First-principles data

Formula & Symmetry & Theory & Mean interband ε2 from 800 to 2500 nm \\
\hline
ZnRhHf$_2$ & P4/mmm & r2SCAN & 32 \\